First-principles data

According to DFT (r2SCAN), arsenopyrite-type RuSbTe (space group P2_1/c, #14) has a hole eff. mass (5° from bc-plane normal) of 0.81 m₀, a hole effective mass along the b axis of 0.85 m₀ and a valence-band hole effective mass at an angle of 5° to c of 1.8 m₀.
At the r2SCAN+rVV10 level, C7H8BiBr3Te (space group P2_1/c, #14) shows a hole effective mass along the b axis of 4.6 m₀ and a valence-band hole effective mass at an angle of 20° to c of 13 m₀.
At the DFT (r2SCAN) level, Na3Dy3HfS8 (space group R-3m, #166) shows a hole effective mass in the ab plane of 0.65 m₀ and a hole effective mass along c of 4.7 m₀.
At the DFT (r2SCAN) level, Na2Nb3F9 (space group C2/m) shows a hole effective mass along the b axis of 38 m₀.